compound, space group, theory, result
trigonal AgIn, "P-3m1, #164", PET-OMAD-S (machine-learned potential), volume of the unit cell (Z = 2) 81.75 Å³; volume per atom 20.44 Å³
orthorhombic Cd2TiSe2S2, "Fmm2, #42", DFT-HSE06, unit cell volume (28 atoms) 780.0 Å³; volume per atom 27.86 Å³
tetragonal Ti3NbCo8, "P-4m2, #115", DFT-PBEsol, unit cell volume 141.6 Å³; number of formula units Z 1
rhombohedral MgVN2, "R-3m, #166", DFT-PBEsol, "unit-cell volume (hexagonal axes, Z = 3) 108.1 Å³"
tetragonal LaNi2Ge3, "I4/mmm, #139", DFT-r2SCAN, unit cell volume (24 atoms) 421.2 Å³; volume per atom 17.55 Å³
TiHTeI, R3m, r²SCAN+rVV10, conventional cell volume (hexagonal axes) 249.6 Å³; number of atoms in the cell 12
γ-MoNi3, -, DFT (LDA), volume of the unit cell (Z = 2) 88.99 Å³
rhombohedral SiBr3 (disilicon hexabromide), "R-3, #148", vdW-DF2, unit-cell volume (hexagonal axes) 826.7 Å³; number of formula units Z 6; volume per atom 34.45 Å³